Calculated properties

compound	space group	method	remark	result
Mo5P3	Pmm2	r2SCAN+rVV10	-	magnetic moment 0.00 μB per formula unit
RbPbBiF6	I4mm	HSEsol	-	magnetic moment 0.00 μB per formula unit
calcite-type ScBO3	R-3c	DFT-r2SCAN	-	net moment per formula unit 0.00 μB
SmPtGa₃	I-4m2, tetragonal	DFT-r2SCAN	4f moments left out	total spin moment per formula unit 0.00 μB
Ca₄S₃	I-43d, cubic	r2SCAN+rVV10	-	magnetic moment per formula unit 2.00 μB
MnZn4	Im-3m	PW91	not the ground state	total magnetic moment 0.00 μB per formula unit
Lu₂SnO	P4/nmm, tetragonal	r2SCAN+rVV10	-	magnetic moment 0.00 μB per formula unit
Li₁₇EuTa₁₈O₃₅N	Cm, monoclinic	DFT-r2SCAN	the magnetic order is undecided	total magnetic moment 7.00 μB per formula unit